Compound & Space group & Method & Result \\
\hline
Li2 Nb1 O4 Ta1 & Pmma, orthorhombic & r2SCAN meta-GGA & volume of the unit cell 152.0 Å³; number of formula units Z 2 \\
Al1 In3 N4 & Cm, monoclinic & PET-OMAD-S+D3(BJ) (machine-learned potential) & volume of the unit cell 221.8 Å³; number of formula units Z 2 \\
Bi1 K2 P1 Yb2 & P4mm, tetragonal & r²SCAN+rVV10 & volume of the unit cell (Z = 1) 206.9 Å³; volume per atom 34.49 Å³ \\
Pu2 S6 Tl3 V1 & C2/m, monoclinic & r2SCAN meta-GGA & volume of the unit cell (Z = 2) 603.6 Å³ \\